Calculated properties

We ran r²SCAN on MnRu4Al3 in Pmmm, #47 and found that its L* is 73, its a* coordinate in CIELAB color space is 4, its CIELAB yellow-blue coordinate b* is 2 and its CIE 1976 a,b chroma is 4.

We ran r²SCAN on LaCu9Ag2 in R-3m, #166 and found that its L* is 81, its a* coordinate in CIELAB color space is 3, its CIELAB yellow-blue coordinate b* is 3 and its CIE 1976 a,b chroma is 5.

When CaPd6Bi2 in P-3m1, #164 is calculated with r²SCAN, the L* is 78, the a* coordinate in CIELAB color space is 3, the CIELAB yellow-blue coordinate b* is 6 and the CIE 1976 a,b chroma is 7.

When PdAu5Zn6 in Immm, #71 is calculated with r²SCAN, the L* is 86, the a* coordinate in CIELAB color space is 9, the CIELAB yellow-blue coordinate b* is 12 and the CIE 1976 a,b chroma is 16.

When Ti2Rh in I4/mmm, #139 is calculated with r²SCAN, the L* is 84, the a* coordinate in CIELAB color space is -4, the CIELAB yellow-blue coordinate b* is 7 and the CIE 1976 a,b chroma is 8.

We ran r²SCAN on ordered MoAs0.5P1.5 in Cm, #8 and found that its L* is 75, its a* coordinate in CIELAB color space is 0.00, its CIELAB yellow-blue coordinate b* is 0.00 and its CIE 1976 a,b chroma is 0.00.

We ran r²SCAN on MgRu2Ge2 in P4/mbm, #127 and found that its L* is 74, its a* coordinate in CIELAB color space is -4, its CIELAB yellow-blue coordinate b* is 7 and its CIE 1976 a,b chroma is 8.

When Co2MnGe in P4/mmm, #123 is calculated with r²SCAN, the L* is 75, the a* coordinate in CIELAB color space is 0.00, the CIELAB yellow-blue coordinate b* is -5 and the CIE 1976 a,b chroma is 5.

We ran r²SCAN on Ca4PdAu in P4/mmm, #123 and found that its L* is 90, its a* coordinate in CIELAB color space is -6, its CIELAB yellow-blue coordinate b* is 7 and its CIE 1976 a,b chroma is 9.

When Ti3RhAl2C in Fd-3m, #227 is calculated with r²SCAN, the L* is 75, the a* coordinate in CIELAB color space is 1, the CIELAB yellow-blue coordinate b* is 2 and the CIE 1976 a,b chroma is 2.

We ran r²SCAN on La4AuGa3 in Pmm2, #25 and found that its L* is 79, its a* coordinate in CIELAB color space is -2, its CIELAB yellow-blue coordinate b* is 2 and its CIE 1976 a,b chroma is 3.

When Zr2TiRu3 in P4/mmm, #123 is calculated with r²SCAN, the L* is 79, the a* coordinate in CIELAB color space is 1, the CIELAB yellow-blue coordinate b* is 0.00 and the CIE 1976 a,b chroma is 1.